DFT results

According to DFT (r2SCAN), ordered ScIn₀.₅Al₀.₅ (#123) has a density of states at the Fermi level of 0.54 per eV per atom.
At the DFT (r2SCAN) level, La₂Cu₃Ga₂ (#12) shows a density of states at the Fermi level of 0.73 per eV per atom.
At the DFT (r2SCAN) level, CaFeCoGe₂ (#119) shows a density of states at the Fermi level of 0.49 per eV per atom.
According to r2SCAN+rVV10, SrLa₄Se₅ (#12) has a density of states at the Fermi level of 0.50 per eV per atom.
According to r2SCAN+U, Ag₃Ni₂PtO₆ (#12) has a density of states at the Fermi level of 0.44 per eV per atom.
According to DFT (r2SCAN), Cu₂Au₄AlSb (#166) has a density of states at the Fermi level of 0.32 per eV per atom.
According to DFT (r2SCAN), Y2Co2In2C (C2/m) has a density of states at the Fermi level of 0.46 per eV per atom.
According to DFT (r2SCAN), V₆CP₂ (#12) has a density of states at the Fermi level of 0.52 per eV per atom.
At the DFT (r2SCAN) level, MgPtAgZn (#216) shows a density of states at the Fermi level of 0.30 per eV per atom.
According to DFT (r2SCAN), Y₃Zn₂In₉ (#71) has a density of states at the Fermi level of 0.29 per eV per atom.
According to DFT (r2SCAN), HfMnAu₄ (#12) has a density of states at the Fermi level of 0.32 per eV per atom.
At the DFT (r2SCAN) level, Ca₂Ag₂In (#127) shows a density of states at the Fermi level of 0.52 per eV per atom.
At the DFT (r2SCAN) level, SrPtAl (#129) shows a density of states at the Fermi level of 0.60 per eV per atom.
According to DFT (r2SCAN), Mn₃CoB₄ (#6) has a density of states at the Fermi level of 0.32 per eV per atom.
At the DFT (r2SCAN) level, Rh₃Se₄ (#2) shows a density of states at the Fermi level of 0.45 per eV per atom.
According to DFT (r2SCAN), Sc₆AsSe₂S₃ (#12) has a density of states at the Fermi level of 0.44 per eV per atom.
According to DFT (r2SCAN), La₂Mg₁₆Ru (#160) has a density of states at the Fermi level of 0.45 per eV per atom.
At the r2SCAN+U level, SrCeI₄ (#15) shows a density of states at the Fermi level of 0.50 per eV per atom.
According to DFT (r2SCAN), Y₂Pt₇Al₁₂ (#174) has a density of states at the Fermi level of 0.19 per eV per atom.
At the DFT (r2SCAN) level, Y6Ga2S (P21/c) shows a density of states at the Fermi level of 0.44 per eV per atom.
According to DFT (r2SCAN), HfNbGe (#62) has a density of states at the Fermi level of 0.46 per eV per atom.
According to DFT (r2SCAN), K₃Cd₂RhO₆ (#12) has a density of states at the Fermi level of 0.17 per eV per atom.
According to r2SCAN+rVV10, BiSn₄S₇ (#8) has a density of states at the Fermi level of 0.33 per eV per atom.
At the DFT (r2SCAN) level, Y₃NiSi₃ (#44) shows a density of states at the Fermi level of 0.53 per eV per atom.
At the r2SCAN+rVV10 level, Ag₄Te₃Se₂ (#12) shows a density of states at the Fermi level of 0.25 per eV per atom.
According to DFT (r2SCAN), NbPd₄Zn₅ (#123) has a density of states at the Fermi level of 0.30 per eV per atom.
At the DFT (r2SCAN) level, CaRuIrB₂ (#119) shows a density of states at the Fermi level of 0.29 per eV per atom.
At the DFT (r2SCAN) level, LaCu₂Si (#194) shows a density of states at the Fermi level of 0.38 per eV per atom.
At the DFT (r2SCAN) level, AgSeS (#160) shows a density of states at the Fermi level of 0.46 per eV per atom.
At the DFT (r2SCAN) level, ZrReSi (#189) shows a density of states at the Fermi level of 0.24 per eV per atom.
At the DFT (r2SCAN) level, Ca₂YZrAs₄ (#10) shows a density of states at the Fermi level of 0.33 per eV per atom.
At the DFT (r2SCAN) level, Ca₅PdPt₄ (#123) shows a density of states at the Fermi level of 0.19 per eV per atom.